{"formula": "Co₂CeSi₂", "sg": "I4/mmm", "xc": "r2SCAN", "interband ε2 (0.5 eV)": 46, "interband ε2 (0.75 eV)": 33, "interband ε2 (1 eV)": 29, "interband ε2 (1.25 eV)": 25, "interband ε2 (1.5 eV)": 21, "interband ε2 (2 eV)": 17}
{"formula": "Rh₆NbSc", "sg": "P6̄m2", "xc": "r2SCAN", "interband ε2 (0.5 eV)": 66, "interband ε2 (0.75 eV)": 56, "interband ε2 (1 eV)": 39, "interband ε2 (1.25 eV)": 37, "interband ε2 (1.5 eV)": 33, "interband ε2 (2 eV)": 34}